At the DFT (r2SCAN) level, SrAgBeF5 (Cmcm) shows a field gradient Vzz (Be) of 0.077 ×10²¹ V/m², a field gradient's asymmetry (Be) of 0.17, a quadrupole coupling size (Be) of 0.098 MHz and a highest NQR line (Be) of 0.049 MHz.

According to hybrid DFT (HSE06), PSF3 (P21/c, No. 14) has a theoretical band gap of 6.22 eV.

According to r2SCAN+U, SrInUBr6 (P-31c, No. 163) has a nearest neighbours (U–Br) of 2.93 Å, a nearest neighbours (Sr–Br) of 3.05 Å and a nearest neighbours (In–Br) of 3.33 Å.

According to DFT (r2SCAN), Ti_V in K2H2VOF5 (C2/c, No. 15) (1 out of 4) has a theoretical widest gap near the Fermi level of 3.619 eV and a theoretical gap between filled and empty levels of 0.060 eV.

At the r2SCAN+rVV10 level, Ta3S2(010)/copper niobium sulfide (110) shows a shortest distance across of 2.26 Å.

At the DFT (r2SCAN) level, ordered W0.5Mo0.5Si2 (C2/m, No. 12) shows a resistivity times mean free path along worst axis of 58.7 ×10⁻¹⁶ Ω m².

At the DFT (r2SCAN) level, In2N (P42/nmc, No. 137) shows a magnetic moment of 0.00 μB per atom.

At the r2SCAN shifted to the HSE06 gap + spin-orbit coupling level, BaCaHgSb2 (Cmc21, No. 36) shows a refractive index at long wavelengths of 3.58, an electronic permittivity of 12.8, a refractive index at 589 nm of 4.65, a birefringence at long wavelengths of 0.090, a birefringence at 589 nm of 0.318 and an onset of direct absorption at 1 per μm of 0.70 eV.

At the DFT (r2SCAN) level, HoPtSi (Pnma) shows a field gradient Vzz (Si) of 2.50 ×10²¹ V/m² and a field gradient's asymmetry (Si) of 0.12.

At the DFT-LDA level, Au3InSn3 (R-3) shows a theoretical band gap of 0.00 eV.

According to DFT (r2SCAN), Pb3S2I2 (C2/m, No. 12) has a lattice constant a of 13.99 Å, a lattice constant b of 4.291 Å, a lattice constant c of 8.440 Å, a density of 6.241 g/cm³, a mean distance to the nearest neighbour of 2.921 Å and a β of the conventional cell of 99.35 °.

At the DFT (r2SCAN) level, Ca3LaAu2 (Pmc21) shows a resistivity times mean free path along worst axis of 56.3 ×10⁻¹⁶ Ω m².